Hf3InN (010) (Cmcm, no. 63) by DFT (r2SCAN) → work function 4.81 eV
LaTa2Fe3 (110) (P4/mmm, no. 123), 6.4 Å thin film by optPBE-vdW → work function 3.78 eV
Gd5In3O (I4/mcm), (101) surface, ending in half a plane of In over Gd by DFT (r2SCAN) → work function 3.20 eV
Co3CuAl4 (110) (P4/mmm, no. 123), 8.0 Å thin film by DFT (r2SCAN) → work function 4.87 eV
CaAcAl (11-22) (P63/mmc, no. 194) by DFT (r2SCAN) → work function 2.70 eV
C14 YMg2 (P63/mmc), (0001) surface, ending in half a plane of Y over 3 Mg by DFT (r2SCAN) → work function 3.04 eV
La2IrAu (P21/m), (100) surface by DFT (r2SCAN) → work function 2.56 eV
LaGa2 (0001) (P6/mmm, no. 191), top layer 2 Ga, then La by DFT (r2SCAN) → work function 4.34 eV
CuSb (P63/mmc), (11-22) surface by DFT-PBEsol → work function 4.48 eV
RbOs2O6 beta-pyrochlore (100), top layer RbO4, then O by DFT (r2SCAN) → work function 5.14 eV
LaNi2P2 (103) (I4/mmm, no. 139), spin-unpolarized by DFT (r2SCAN) → work function 3.38 eV
Y3Mg2RhIr2In (011) (Amm2, no. 38), top layer Y, then Ir by DFT (r2SCAN) → work function 3.11 eV